Ru5CrV6 in Immm, orthorhombic was studied in GGA-PBEsol, where its unit cell volume equals 309.4 Å³, its number of formula units Z equals 2 and its volume per atom equals 12.89 Å³.
Y3AsSe2 in C2/m, monoclinic was studied in GGA-PBEsol, where its unit cell volume (Z = 2) equals 279.7 Å³.
R8 silicon was studied in GGA-PBEsol, where its cell volume (hexagonal axes, 24 atoms) equals 426.0 Å³.
HfTaSi in Fmmm, orthorhombic was studied in HISS, where its volume of the conventional unit cell (24 atoms) equals 407.3 Å³.
MoW3S8 in P-6m2, hexagonal was studied in PET-OMAD-S+D3(BJ) (machine-learned potential), where its unit cell volume equals 197.6 Å³, its number of formula units Z equals 1 and its volume per atom equals 16.46 Å³.
NbZrPb2O6 in P4mm, tetragonal was studied in GGA-PBEsol, where its unit cell volume (Z = 1) equals 139.2 Å³.
Within PET-OMAD-S (machine-learned potential), BiInPt2 in Pmn21, orthorhombic (remark: doubtful: it relaxed to a cell whose proportions differ from the given one's by over 8%) is found to have a unit cell volume of 160.4 Å³, a number of atoms in the cell of 8 and a volume per atom of 20.05 Å³.
Within r2SCAN+rVV10, AlCr2MoC2 in P63/mmc, hexagonal is found to have a unit-cell volume (Z = 2) of 137.1 Å³.
LaZnO2 in P21/c was studied in r²SCAN, where its volume of the unit cell (16 atoms) equals 267.7 Å³ and its volume per atom equals 16.73 Å³.
BaErAgS3 in C2/m was studied in r²SCAN, where its volume of the unit cell (24 atoms) equals 586.1 Å³ and its volume per atom equals 24.42 Å³.
SnMgSrSe4 in Fdd2, orthorhombic was studied in HSE, where its volume of the unit cell equals 6559 Å³, its number of formula units Z equals 32 and its volume per atom equals 29.28 Å³.
Ba3P3O10Cl in Pca21, orthorhombic was studied in revPBE+D3, where its unit cell volume (68 atoms) equals 1143 Å³.